| crystal | symmetry | functional | result |
|---|---|---|---|
| monoclinic ordered In0.125Al0.875N | No. 8 | r2SCAN | largest longitudinal piezoelectric stress constant 1.35 C m⁻²; longitudinal piezoelectric d constant maximised over direction 4.9 pC/N; largest piezoelectric shear constant d 6.5 pC/N; magnitude of the hydrostatic piezoelectric coefficient d_h 0.6 pC/N; maximum longitudinal piezoelectric voltage coefficient 52.9 mV m/N; max. thickness-mode k² 5.6 % |
| gray As | - | rVV10 | lowest zone-center optical phonon frequency (negative if imaginary) 180.7 cm⁻¹ |